Calculated properties

Q: What does r²SCAN give for stannite Cu2HgGeS4 (I-42m)?
A: The isotropic average of the static dielectric tensor is 15.4, the average polar optical phonon energy ħω_po is 22 meV and the ⟨ħω_ph⟩ is 24 meV.